Computed values

1. AgCuCdSnSe$_4$ (space group I-4, #82), missing Sn atom: r2SCAN+rVV10 with HSE06 band edges transition level above valence band (+2/+1) 0.17 eV, transition level below conduction band (+2/+1) 0.44 eV
2. Rb$_2$TlI$_3$ (space group Immm, #71), (001) plane strained biaxially by +1.5%: DFT-r2SCAN energy relative to the unstrained cell 1.385 meV/atom, mean in-plane stress, positive in tension 0.298 GPa
3. trithallium lead pentabromide (Tl$_3$PbBr$_5$) (space group P2$_1$2$_1$2$_1$, #19): r2SCAN+rVV10 and r2SCAN strongest infrared line 53 cm-1, strongest infrared line's intensity 190 km/mol, total infrared intensity 1102 km/mol, highest polar longitudinal frequency 141 cm-1
4. Sb$_5$Se$_8$ (space group F-43m, #216), substitutional Cl on the Se site (3-fold site), 1 in every 32 substituted: DFT-r2SCAN (remark: doubtful: the cells may differ in a second way, such as a distortion that only some of them made, so their differences needn't come from the stated change) density of states within about 0.4 eV of the Fermi level 0.307 states/eV per atom
5. BaSr4Au2O8 (space group I4/mmm), F on O's site: r2SCAN with HSE06 band edges zero phonon line (hole capture at charge -1) 1.60 eV
6. NbAlCo$_4$ (space group F-43m, #216): DFT-r2SCAN (remark: doubtful) lowest optical phonon at the zone centre (negative if imaginary) 93.30 cm⁻¹
7. Bi2(SeO3)3 (space group P21/c), O vacancy, site 4e at 0.06 0.05 0.43: r2SCAN with HSE06 band edges (remark: further charges may be stable) transition level above valence band (+2/+1) 1.34 eV, transition level below conduction band (+2/+1) 3.44 eV, transition level above valence band (+1/0) 2.18 eV, transition level below conduction band (+1/0) 2.60 eV
8. Pt$_2$ZnAl (space group P4/mmm, #123): DFT-r2SCAN interband ε2 (3 eV) 13, interband ε2 (5 eV) 5.9
9. YCuAgAl (space group F-43m, #216): DFT-r2SCAN plasma frequency 5.00 eV, rms Fermi velocity 7.17 ×10⁵ m/s, resistivity times mean free path 14.6 ×10⁻¹⁶ Ω m²
10. Ba$_6$Pd$_2$Ag (space group P-31m, #162): DFT-r2SCAN states at the Fermi level 0.58 per eV per atom
11. ScNi$_2$P$_2$ (space group I4/mmm, #139), (001) surface, half a layer of Sc termination above P: DFT-r2SCAN work function 3.28 eV
12. PbSn2TeSe2 (space group Pnma): DFT-HSE06 calculated least direct gap 0.86 eV
13. TiMn$_2$Pt$_3$ (space group Cmmm, #65): DFT-r2SCAN magnetisation 0.17 T, spin polarisation at Fermi level 44 %
14. Mn$_4$FeGa (space group C2/m, #12): optPBE-vdW (remark: doubtful: it includes the strain energy of another functional's geometry) formation energy -0.03 eV per atom
15. HfZrNi2Cu2In2 (space group P-4m2): DFT-r2SCAN (remark: metallic, and in good metals electrons carry most of the heat) bulk over shear modulus 2.46, longitudinal sound speed 4.77 km/s, transverse sound speed 2.45 km/s, mean sound speed 2.74 km/s, Debye temperature 326 K, minimum lattice thermal conductivity 0.86 W/(m K)
16. ScBiO$_3$ (space group Cc, #9), (100)-plane biaxial strain: +3%, cell clamped out of plane: DFT-PBEsol lowest optical phonon at the zone centre (negative if imaginary) 32.37 cm⁻¹, mean electronic relative permittivity 5.695, long-wavelength refractive index (mean over directions) 2.386
17. BiTi$_{11}$N$_{11}$ (space group I4/mmm, #139): DFT-r2SCAN volume 10.6 Å³ per atom
18. chalcopyrite copper gallium sulfide (space group I-42d, #122), substitutional N on the S site, under the most favorable growth conditions for the defect: r2SCAN with HSE06 band edges (remark: further charges may be stable) formation energy with Fermi level in mid gap 1.58 eV
19. NaSrScCl$_6$ (space group P-31c, #163): r2SCAN+rVV10 electron density of states mass 22 m_e, effective density of conduction states at 300 K 2.6e+21 per cm³, distance to the next conduction band 0.00 eV, hole mass 2.5 m_e, hole density of states mass 3.1 m_e, effective density of valence states at 300 K 1.4e+20 per cm³
20. C$_6$H$_9$NO$_6$ (space group Cc, #9): r2SCAN+rVV10 shear modulus 8.4 GPa, Young's modulus 22.5 GPa, Poisson ratio 0.33, density 1.75 g/cm³, hydrostatic bulk modulus 21.5 GPa, universal anisotropy index 2.0
21. RbKAl$_2$Sn$_2$ (space group P4mm, #99): DFT-r2SCAN states at the Fermi level per eV per atom of its element (Al 3p) 0.087, states at the Fermi level per eV per atom of its element (Sn 5s) 0.009, states at the Fermi level per eV per atom of its element (Sn 5p) 0.35
22. NaLiZn$_2$Br$_6$ (space group C2/c, #15): DFT-HSE06 calculated band gap 4.47 eV
23. NaCl-type radium selenide: r2SCAN+rVV10 density 6.43 g/cm³, energy above competing phases -322 meV/atom, cohesive energy 4.44 eV/atom [measured: density 6.43 g/cm³]
24. ordered GeSe$_{0.75}$S$_{0.25}$ (space group P-1, #2): r2SCAN+rVV10 rms displacement along one axis at 298 K (Ge) 0.122 Å, rms displacement along one axis at 298 K (Se) 0.114 Å, rms displacement along one axis at 298 K (S) 0.118 Å
25. nitronium tetranitratoaurate (Au(NO$_2$)(NO$_3$)$_4$) (space group P2$_1$/c, #14), (110) surface: r2SCAN+rVV10 surface energy 0.25 J/m²
26. Sr$_4$Fe$_3$MoO$_{12}$ (space group Im-3m, #229): r2SCAN+U energy above hull 14 meV/atom, density 5.54 g/cm³
27. Zn$_4$KSb$_3$O$_{12}$ (space group R3, no. 146): DFT-r2SCAN Fröhlich coupling α of the electrons 1.35, binding of the electrons' large polaron 84.2 meV, mass of the electrons' large polaron 0.367 mₑ, Fröhlich coupling α of the holes 7.99, mean energy of the longitudinal polar phonons 61 meV, electronic permittivity behind the polarons 3.75
28. Co$_3$Pt$_{12}$Zn (space group P4/mmm, #123): DFT-r2SCAN net magnetic moment 0.56 μB per atom
29. LaPd3Ge (space group Cmcm): DFT-r2SCAN field gradient Vzz (La) 1.59 ×10²¹ V/m², field gradient's asymmetry (La) 0.26, quadrupole coupling size (La) 7.92 MHz, highest NQR line (La) 1.69 MHz, field gradient Vzz (Ge) -3.43 ×10²¹ V/m², field gradient's asymmetry (Ge) 0.80
30. BaRhF$_5$ (space group P2$_1$2$_1$2$_1$, #19): DFT-r2SCAN energy above hull 0.0 meV/atom, cohesive energy 4.61 eV/atom, density 5.61 g/cm³
31. Ca$_3$NF$_3$ (space group P2$_1$/m, #11): DFT-r2SCAN lowest optical phonon at the zone centre (negative if imaginary) 82.71 cm⁻¹, mean electronic relative permittivity 3.076, long-wavelength refractive index (mean over directions) 1.754
32. CaTi$_2$O$_5$ (space group Pmmn, #59), n-type carriers: HSE06 with spin–orbit coupling highest power factor over relaxation time (300 K) 9.5 ×10¹⁰ W/(m K² s), highest power factor over relaxation time (600 K) 20 ×10¹⁰ W/(m K² s), highest power factor over relaxation time (900 K) 29 ×10¹⁰ W/(m K² s)